Simulation summary

Compound	Space group	Functional	Remark	Result
1T-tantalum diselenide	-	r²SCAN+rVV10	-	total spin moment per formula unit 0.00 μB
Ni5(PO4)4	P-1, no. 2	DFT-r2SCAN	-	total spin moment per formula unit 0.00 μB
Pt3Ni2In	P4/mmm, no. 123	DFT-HSE06	another spin order may be lower	net magnetic moment 3.21 μB/formula unit
Pt11Zn5	P2/m	DFT-r2SCAN	-	magnetic moment 0.00 μB/formula unit
KMg3(CO3)4	R32, no. 155	DFT-r2SCAN	-	net moment 1.0 μB/formula unit
Li4OsTaO7	P1, no. 1	DFT-r2SCAN	-	net magnetic moment 0.00 μB per formula unit
As6O4Se5	Pmn21	r²SCAN+rVV10	-	total magnetic moment per formula unit 0.00 μB
CoPtNi2	P2/m	PW91	another spin order may be lower	net magnetic moment 3.34 μB/formula unit
Ca2FeTl2O6	Cmce	PBE+U	-	net moment 0.00 μB/formula unit
La3Al2	P-3m1	DFT-r2SCAN	-	net magnetic moment 0.00 μB per formula unit
ThIr2As	Cmcm, no. 63	DFT-r2SCAN	-	magnetic moment 0.00 μB per formula unit
Ba3IrO6	R-3, no. 148	DFT-r2SCAN	-	magnetic moment per formula unit 0.00 μB